Calculations on the Ca impurity in 600-nm-thick Ga21In15N36 with a doping concentration of 1 × 10¹⁷ cm⁻³ with VASP (PBE+U) yield an Et − Ev of 0.4558 eV and a power conversion efficiency (PCE) of 19.6 %.
Calculations on Hg incorporated into GaN with VASP (HSE06 on PBE+U geometries) yield an Et − Ev of 0.9931 eV, a temperature of the DLTS peak of 569 K, a PL energy of 2.06 eV and a radiative Cn of 0.360 10⁻¹³ cm³/s.